Calculated properties

According to r²SCAN, AgCu4Sr (Cmmm) has a unit cell volume (Z = 2) of 201.5 Å³. According to PET-OMat-S (machine-learned potential), Ir2NbGe2 (I4/mmm) has a unit cell volume (10 atoms) of 165.9 Å³. At the HSE06 level, CoRh5 (P-3m1) (remark: doubtful) shows a unit cell volume of 80.37 Å³, a number of atoms in the cell of 6 and a volume per atom of 13.40 Å³. At the r²SCAN level, Pu3ULi2S6 (C2/m) shows a unit cell volume of 530.9 Å³ and a number of atoms in the cell of 24.